trigonal SnVS2Se2 (P-3m1, no. 164) by PBEsol+DMFT -> linear specific heat coefficient γ 26.412 mJ/(mol K²)
monoclinic thallium iron selenide (TlFeSe2) (C2/m, no. 12), -2% uniaxial strain along [010] by PBEsol+DMFT (remark: not the ground state) -> linear specific heat coefficient γ 9.904 mJ/(mol K²)
hexagonal Co-Ni compound Co3Ni (P-6m2, no. 187), +1% biaxial strain in the (0001) plane, other dimensions held by PBEsol+DMFT -> linear specific heat coefficient γ 58.80 mJ/(mol K²)
monoclinic rhodium rhenium arsenide (Rh3ReAs4) (Pm, no. 6) by PBEsol+DMFT -> linear specific heat coefficient γ 9.696 mJ/(mol K²)
NbSe2 (P63mc) by PBEsol+DMFT -> linear specific heat coefficient γ 7.902 mJ/(mol K²); vs observed: NbSe2 (P63/mmc): Sommerfeld coefficient = 20.49 mJ/(mol K²)
Mn5Ni (Pmmm) by PBEsol+DMFT -> linear specific heat coefficient γ 27.456 mJ/(mol K²)
orthorhombic Hf-Ru-Co compound Hf4Ru3Co (Pmmm, no. 47) by PBEsol+DMFT -> linear specific heat coefficient γ 16.872 mJ/(mol K²)
rhombohedral Pt-Cu-Ni compound Pt5Cu2Ni (R-3m, no. 166) by PBEsol+DMFT -> linear specific heat coefficient γ 27.792 mJ/(mol K²)
rhombohedral hafnium vanadium selenide (Hf2VSe6) (R-3, no. 148) by PBEsol+DMFT -> linear specific heat coefficient γ 53.217 mJ/(mol K²)
trigonal Sc-Rh compound Sc3Rh2 (P-3m1, no. 164) by PBEsol+DMFT -> linear specific heat coefficient γ 8.430 mJ/(mol K²)
hexagonal Sc-Pt-Pd-Ga compound Sc2PtPdGa2 (P-6m2, no. 187), on the lattice of Ti2PtPdGa2 by PBEsol+DMFT -> linear specific heat coefficient γ 6.810 mJ/(mol K²)
SrRh2SiGe (I4mm) by PBEsol+DMFT -> linear specific heat coefficient γ 3.525 mJ/(mol K²)
CrCo2 (Immm) by PBEsol+DMFT -> linear specific heat coefficient γ 18.171 mJ/(mol K²)
monoclinic silver nickelate (AgNiO2) (C2/c, no. 15) by PBEsol+DMFT -> linear specific heat coefficient γ 25.012 mJ/(mol K²)
TaPdHg2 (P4/mmm) by PBEsol+DMFT -> linear specific heat coefficient γ 9.816 mJ/(mol K²)
monoclinic palladium nickel telluride (Pd2NiTe4) (C2/m, no. 12) by PBEsol+DMFT -> linear specific heat coefficient γ 9.226 mJ/(mol K²)